Computed values

[SCAN+rVV10] hexagonal CaH2, starting from the Cmcm structure: E − E(Pnma) = 57.58 meV/atom